{"formula": "Mo2Fe2MgO8Cl2", "sg": "C2/m, No. 12", "xc": "r2SCAN+U", "Cl 3p orbital occupancy per atom": 5.7, "occupied Cl 3p band center relative to the valence band maximum [eV]": -2.74}